DFT results

| Compound | Symmetry | Functional | Result |
|---|---|---|---|
| MnP2O6 | C2/c | r2SCAN+U | density-of-states mass of conduction electrons 0.51 m_e; Nc at room temperature 9.1e+18 cm^-3; ΔE to next CB (same spin) 0.63 eV; effective mass (holes) 47 m_e; hole density-of-states effective mass 22 m_e; effective density of states for holes at room temperature 2.5e+21 cm^-3 |
| C8H18Cl2Cu2S2 | P21/c | r2SCAN+rVV10 | density-of-states mass of conduction electrons 6.8 m_e; Nc at room temperature 4.5e+20 cm^-3; E_CB2 − E_CB1 0.00 eV; effective mass (holes) 4.2 m_e; hole density-of-states effective mass 3.3 m_e; effective density of states for holes at room temperature 1.5e+20 cm^-3 |
| Li4CoF6 | Cmcm | r2SCAN+U | density-of-states mass of conduction electrons 14 m_e; Nc at room temperature 1.3e+21 cm^-3; ΔE to next CB (same spin) 0.00 eV; energy of the opposite-spin conduction band minimum above the CBM 1.55 eV; effective mass (holes) 14 m_e; hole density-of-states effective mass 15 m_e |
| Lu2GeI2 | R-3m | r2SCAN+rVV10 | density-of-states mass of conduction electrons 1.8 m_e; Nc at room temperature 6.2e+19 cm^-3; E_CB2 − E_CB1 2.44 eV; effective mass (holes) 0.76 m_e; hole density-of-states effective mass 1.7 m_e; effective density of states for holes at room temperature 5.7e+19 cm^-3 |
| Fr2Pd3Te4 | Fmmm | r2SCAN+rVV10 | density-of-states mass of conduction electrons 1.5 m_e; Nc at room temperature 4.6e+19 cm^-3; E_CB2 − E_CB1 0.45 eV; effective mass (holes) 0.84 m_e; hole density-of-states effective mass 1.7 m_e; effective density of states for holes at room temperature 5.7e+19 cm^-3 |
| RbNiFeF6 | P312 | r2SCAN+U | density-of-states mass of conduction electrons 21 m_e; Nc at room temperature 2.3e+21 cm^-3; ΔE to next CB (same spin) 0.01 eV; energy of the opposite-spin conduction band minimum above the CBM 2.00 eV; effective mass (holes) 44 m_e; hole density-of-states effective mass 23 m_e |
| Y3SeBr4Cl3 | P3m1 | r2SCAN+rVV10 | density-of-states mass of conduction electrons 2.4 m_e; Nc at room temperature 9.5e+19 cm^-3; E_CB2 − E_CB1 0.00 eV; effective mass (holes) 6.0 m_e; hole density-of-states effective mass 7.9 m_e; effective density of states for holes at room temperature 5.6e+20 cm^-3 |
| Ba2Np3Se8 | C2/m | r2SCAN+rVV10 | density-of-states mass of conduction electrons 22 m_e; Nc at room temperature 2.6e+21 cm^-3; ΔE to next CB (same spin) 0.00 eV; effective mass (holes) 13 m_e; hole density-of-states effective mass 7.1 m_e; effective density of states for holes at room temperature 4.7e+20 cm^-3 |
| ScHBrCl | P-6m2 | r2SCAN+rVV10 | density-of-states mass of conduction electrons 7.3 m_e; Nc at room temperature 5e+20 cm^-3; E_CB2 − E_CB1 0.00 eV; effective mass (holes) 2.1 m_e; hole density-of-states effective mass 3.8 m_e; effective density of states for holes at room temperature 1.9e+20 cm^-3 |
| MnSn2SbSe5 | Cmc21 | r2SCAN+rVV10 | density-of-states mass of conduction electrons 0.63 m_e; Nc at room temperature 1.3e+19 cm^-3; ΔE to next CB (same spin) 0.31 eV; effective mass (holes) 2.3 m_e; hole density-of-states effective mass 5.5 m_e; effective density of states for holes at room temperature 3.2e+20 cm^-3 |
| RbTl2Br3 | Immm | r2SCAN+rVV10 | density-of-states mass of conduction electrons 1.6 m_e; Nc at room temperature 5.1e+19 cm^-3; E_CB2 − E_CB1 0.35 eV; effective mass (holes) 0.89 m_e; hole density-of-states effective mass 2.5 m_e; effective density of states for holes at room temperature 1e+20 cm^-3 |
| Na2CeCu2Se4 | C2/m | r2SCAN | density-of-states mass of conduction electrons 30 m_e; Nc at room temperature 4.1e+21 cm^-3; E_CB2 − E_CB1 0.00 eV; effective mass (holes) 1.1 m_e; hole density-of-states effective mass 3.4 m_e; effective density of states for holes at room temperature 1.6e+20 cm^-3 |